First-principles data

Calculations on cubic K(110) grown on orthorhombic GdGaO3(100) with r2SCAN+rVV10 yield a shortest interatomic distance across the interface of 2.69 angstrom and an interface dipole of -0.789 eV.

Calculations on Fm-3m Co(111) on F-43m InSb(110) with r2SCAN+rVV10 yield a shortest interatomic distance across the interface of 2.52 angstrom and an interface dipole of 0.885 eV.

Calculations on P63/mmc Ti2AlN(0001) on P-1 In4Sn3O12(001) with r2SCAN+rVV10 yield a shortest interatomic distance across the interface of 1.94 angstrom and an interface dipole of 0.152 eV.

Calculations on tetragonal TiAl(110) grown on cubic InSb(100) with r2SCAN+rVV10 yield a shortest interatomic distance across the interface of 2.68 angstrom and an interface dipole of -0.28 eV.

Calculations on cubic ThSe(100) grown on orthorhombic KNbO3(100) with r2SCAN+rVV10 yield a shortest interatomic distance across the interface of 2.11 angstrom and an interface dipole of 0.871 eV.

With r2SCAN+rVV10, we obtain for cubic TiC(100) grown on orthorhombic ScAlN2(100) [wurtzite (11-20)] a shortest interatomic distance across the interface of 1.40 angstrom and an interface dipole of -0.12 eV.

With r2SCAN+rVV10, we obtain for R-3m Sb(01-15) on Cc Cu2SiSe3(010) a shortest interatomic distance across the interface of 2.68 angstrom and an interface dipole of -0.75 eV.

With r2SCAN+rVV10, we obtain for P21/m ZrTe3(001) on Pnma YScO3(001) a shortest interatomic distance across the interface of 3.25 angstrom and an interface dipole of -0.337 eV.